Mg2ZnP2 (P3m1) was studied in r²SCAN, where its heat capacity Cv at 50 K equals 24.5 J/(mol K), its heat capacity Cv at 100 K equals 63.5 J/(mol K), its heat capacity Cv at 200 K equals 100.5 J/(mol K), its heat capacity Cv at 298 K equals 112.5 J/(mol K), its heat capacity Cv at 600 K equals 121.5 J/(mol K) and its heat capacity Cv at 1000 K equals 123.5 J/(mol K).

Within r2SCAN+rVV10, GeSeS (Pmm2) is found to have a heat capacity Cv at 50 K of 21.3 J/(mol K), a heat capacity Cv at 100 K of 42.0 J/(mol K), a heat capacity Cv at 200 K of 61.5 J/(mol K), a heat capacity Cv at 298 K of 68.1 J/(mol K), a heat capacity Cv at 600 K of 72.9 J/(mol K) and a heat capacity Cv at 1000 K of 74.1 J/(mol K).